Computed values

Crystal & Space group & Functional & Unit-cell volume [Å³] & Number of formula units Z \\
\hline
Co2Cu4AgPt & Pmm2 & MACE-MPA-0 (machine-learned potential) & 104.9 & 1 \\